Calculated properties

formula; symmetry; theory; remark; result
Hg₆SeS₅; #1; r²SCAN+D3(BJ); -; "density 8.144 g/cm³; mean distance to the nearest neighbour 2.391 Å; lattice constant a 4.212 Å; lattice constant b 7.282 Å; lattice constant c 10.46 Å; mean distance from Se to its 2 nearest neighbours 2.491 Å"
Co₀.₇₅B₀.₂Ta₀.₀₅ metallic glass; -; r2SCAN meta-GGA; a learned potential made the glass; density 9.16 g/cm³
AuNbSbTe₄; #160; r²SCAN+rVV10; -; "density 7.82 g/cm³; energy above competing phases 109 meV/atom; cohesive energy 3.54 eV/atom; states at Fermi level 0.58 per eV per atom"
a-Zr₀.₈₃Ba₀.₁₇Ox; -; r²SCAN+rVV10; a learned potential made the glass; "density 5.347 g/cm³; Young's modulus 108.058 GPa; mean coordination of the cations 6.467; mean bond length 2.262 Å; formation energy -3.611 eV/atom"